We ran DFT (r2SCAN) on the manganese carbide Mn2C in Pnnm and found that its mean interband ε2 from 800 to 2500 nm is 18. When the zirconium tin silicide Zr5Sn3Si in P63/mcm is calculated with DFT (r2SCAN), the mean interband ε2 from 800 to 2500 nm is 25. When intermetallic PdPt15Cu4 in P4/mmm is calculated with DFT (r2SCAN), the mean interband ε2 from 800 to 2500 nm is 67. When intermetallic V2Ru3In in P4/mmm is calculated with DFT (r2SCAN), the mean interband ε2 from 800 to 2500 nm is 34. We ran r2SCAN+rVV10 on SrLa5P6 in C2/m and found that its mean interband ε2 from 800 to 2500 nm is 6.7. When Mo2 P1 Si1 in Imm2 is calculated with DFT (r2SCAN), the mean interband ε2 from 800 to 2500 nm is 17. When O1 S2 Ti6 in C2/m is calculated with DFT (r2SCAN), the mean interband ε2 from 800 to 2500 nm is 50. We ran DFT (r2SCAN) on Gd2Zn6Ge3 in P-62m and found that its mean interband ε2 from 800 to 2500 nm is 21. When β-diplatinum silicide is calculated with DFT (r2SCAN), the mean interband ε2 from 800 to 2500 nm is 14.